Calculated properties

Formula & Space group & Theory & Result \\
\hline
Ca3Bi2Te6 & R-3m, rhombohedral & r²SCAN+rVV10 & phonon mean-free-path at a normalised accumulated thermal conductivity of 0.5 at 300 K (Peierls–Boltzmann equation, r²SCAN) 26.7 nm; Tr(κL)/3 of the isotopically pure material at 300 K (BTE, r2SCAN functional) 1.97 W/m-K; 4ph scattering rate Γ_4ph normalised by the total rate for heat-carrying modes at 300 K (BTE with r2SCAN force constants) 9.7 % \\
Cu2ZnGeTe3S & Cm, monoclinic & r²SCAN & phonon mean-free-path at a normalised accumulated thermal conductivity of 0.5 at 300 K (Peierls–Boltzmann equation, r²SCAN) 105.2 nm; 4ph scattering rate Γ_4ph normalised by the total rate for heat-carrying modes at 300 K (BTE with r2SCAN force constants) 12.5 % \\
BiMoO4 & Cmcm, orthorhombic & r²SCAN & phonon mean-free-path at a normalised accumulated thermal conductivity of 0.5 at 300 K (Peierls–Boltzmann equation, r²SCAN) 7.1 nm; 4ph scattering rate Γ_4ph normalised by the total rate for heat-carrying modes at 300 K (BTE with r2SCAN force constants) 14.6 % \\
Cu6ZnFe2Ge3S12 & I-4 & r²SCAN & phonon mean-free-path at a normalised accumulated thermal conductivity of 0.5 at 300 K (Peierls–Boltzmann equation, r²SCAN) 140.7 nm; 4ph scattering rate Γ_4ph normalised by the total rate for heat-carrying modes at 300 K (BTE with r2SCAN force constants) 13.0 % \\
Sc4Ga2O & I4/mmm, tetragonal & r²SCAN & phonon mean-free-path at a normalised accumulated thermal conductivity of 0.5 at 300 K (Peierls–Boltzmann equation, r²SCAN) 21.2 nm; 4ph scattering rate Γ_4ph normalised by the total rate for heat-carrying modes at 300 K (BTE with r2SCAN force constants) 14.1 % \\